Simulation summary

| Formula | Space group | Case | Functional | Remark | Result |
|---|---|---|---|---|---|
| Br₆InPaTl | P-31c, trigonal | - | r2SCAN+rVV10 | - | EFG Vzz (Br) -8.29 ×10²¹ V/m²; electric field gradient asymmetry η at the bromine nucleus 0.62; Br quadrupolar coupling magnitude 61.9 MHz; highest pure quadrupole resonance frequency of bromine 32.9 MHz |
| Ag₂Br₈NaTc | P2/m, monoclinic | - | r2SCAN+rVV10 | - | magnetization M 0.00 μB/atom |
| Am₂CCl₂N₂ | C2/m, monoclinic | - | DFT-r2SCAN | - | EFG Vzz (Cl) 1.23 ×10²¹ V/m²; electric field gradient asymmetry η at the chlorine nucleus 0.10; Cl quadrupolar coupling magnitude 2.43 MHz; highest pure quadrupole resonance frequency of chlorine 1.22 MHz |
| I4/mmm Ca4P2O(110) on Pnma YCuS2(100) | - | - | r2SCAN+rVV10 | - | work of separation 0.504 J m⁻²; shortest distance across the interface 2.73 Å; potential step due to the interface dipole -1.78 eV |
| Cr₂KMnO₈ | P-1, triclinic | - | r2SCAN+U | - | convex hull distance ΔE_hull 13 meV/atom; D_calc 3.03 g/cm³ |
| beta-Si3N4 | P63/m | C on Si's site next to O on N's site | DFT-r2SCAN | the host may rearrange around O_N(0) | binding energy (C_Si× + O_N× ⇌ (C_Si–O_N)×, energy released on pairing) 2.68 eV |
| Al₃As₂InP₂ | P1, triclinic | neutral phosphorus-on-aluminum antisite defect (site 3 of 3), 32-site supercell | DFT-HSE06 | - | theoretical largest spacing between adjacent energy levels near the Fermi level 0.813 eV; theoretical electronic gap between occupied and empty levels 0.813 eV |
| BiSbTeSe2 | R3m | - | r2SCAN+rVV10 | - | formation energy -0.32 eV/atom |
| Au(111) (Fm-3m)/BiVO₄(001) (Pbcn) interface | - | - | r2SCAN+rVV10 | - | shortest distance across the interface 2.35 Å; potential step due to the interface dipole -0.249 eV |
| MgHg4Te5 | I-4m2 | - | r2SCAN + spin-orbit coupling | The undoped crystal's own electrons and holes change the coefficient by 10 μV/K or more up to 10¹⁹ per cm³ at 300 K, up to 10¹⁹ at 600 K and up to 10²⁰ at 900 K, and the second set's often at heavier doping and lower temperature too. Those values, of which some even have their sign reversed, hang on the gap, and on giving electrons and holes the same relaxation time. r2SCAN can close a real gap. HSE06 gives these bands a gap of 0.22 eV | Seebeck coefficient along a at zero doping and T = 300 K -75 μV/K; Seebeck coefficient along a at zero doping and T = 600 K -66 μV/K; Seebeck coefficient along a at zero doping and T = 900 K -60 μV/K; Seebeck coefficient Sc of the undoped material at 300 K -78 μV/K; Seebeck coefficient Sc of the undoped material at 600 K -91 μV/K; Seebeck coefficient Sc of the undoped material at 900 K -95 μV/K |
| BaCeP₂ | R-3m, rhombohedral | - | r2SCAN+rVV10 shifted to the HSE06 gap | - | refractive index perpendicular to the c axis at 589 nm 3.27; RI at 589 nm (along c) 3.49 |
| GeKScSe₃ | P2₁/m, monoclinic | - | r2SCAN + spin-orbit coupling | - | bandgap (r2SCAN, SOC included) 1.23 eV |
| Ag2AlBSe4 | I-4 | - | DFT-PBEsol | without LO-TO splitting | highest Γ-point phonon frequency 544 1/cm |
| Cd4OS3 | Pmn21 | In on Cd's site, site 2a at 0 0.82 0.45 | r2SCAN with HSE06 band edges | - | trap level Et − Ev (+1/0) 1.75 eV; donor ionization energy (+1/0) 0.02 eV |
| C9H6O | P212121 | - | r2SCAN+rVV10 | - | mean atoms-in-molecules (AIM) charge on C 0.06 e; mean atoms-in-molecules (AIM) charge on O -1.19 e |
| EuO₈Os₂Tl | C2/c, monoclinic | - | DFT-r2SCAN | - | 4f-projected electron count per Eu site in the occupied bands 6.5; occupied Eu 4f band centre relative to EF -0.67 eV; 5d-projected electron count per Os site in the occupied bands 5.0; occupied Os 5d band centre relative to EF -5.75 eV; 2p-projected electron count per O site in the occupied bands 4.8; occupied O 2p band centre relative to EF -4.45 eV |
| BaCuLaS₂Se | Cmcm, orthorhombic | - | DFT-PBEsol | - | theoretical bandgap energy 1.17 eV |
| BeHg₂STe₂ | I-4m2, tetragonal | - | DFT-PBEsol | - | lowest q = 0 optical phonon frequency ν_opt (minus sign if imaginary) 27.09 1/cm |
| ErPd2Ge | Pnma | - | DFT-r2SCAN | - | N(EF) 0.30 per eV per atom |
| C₈H₆CrO₄ | P-1, triclinic | - | r2SCAN+rVV10 | - | EFG Vzz (Cr) -4.11 ×10²¹ V/m²; electric field gradient asymmetry η at the chromium nucleus 0.83; Cr quadrupolar coupling magnitude 14.9 MHz; highest pure quadrupole resonance frequency of chromium 8.28 MHz |
| cristobalite-type BPO4 | I-4 | Be on B's site | DFT-HSE06 | further charges may be stable | acceptor ionization energy (0/-1) 1.31 eV; trap depth Ec − Et (0/-1) 8.21 eV |
| RuSn₃Sr | I4mm, tetragonal | - | PET-OMat-S (machine-learned potential) | - | formation energy -0.35 eV/atom |
| ordered Mg₀.₅Cd₀.₅Te | Pmn2₁, orthorhombic | - | r2SCAN+rVV10 and r2SCAN | signs depend on the cell's orientation | piezoelectric matrix element d15 (strain-charge form) -9.2 pC/N; piezoelectric matrix element d24 (strain-charge form) -9.6 pC/N; piezoelectric matrix element d31 (strain-charge form) -2.9 pC/N; piezoelectric matrix element d32 (strain-charge form) -2.5 pC/N; piezoelectric matrix element d33 (strain-charge form) 4.8 pC/N |
| Cu₄Pd₂Y₃ | C2/m, monoclinic | - | DFT-r2SCAN | - | bare plasma frequency ωpl 4.49 eV; RMS Fermi velocity 4.70 ×10⁵ m/s; product of resistivity and mean free path 12.6 ×10⁻¹⁶ Ω m²; lowest free-carrier plasma energy 3.72 eV; maximum plasma frequency 5.05 eV; resistivity–mean free path product along the best axis 10.4 ×10⁻¹⁶ Ω m² |